Mn5SnCl12 (space group C2/m) was studied in r²SCAN+U+rVV10, where its conduction-band mass along the layers equals 1.4 mₑ, its electron DOS mass mde equals 3.8 mₑ, its effective DOS Nc (T = 300 K) equals 1.8e+20 per cm³, its energy of the next same-spin conduction band above the lowest conduction band equals 0.00 eV, its ΔE from CBM to opposite-spin CBM equals 0.27 eV and its mh equals 7.7 mₑ.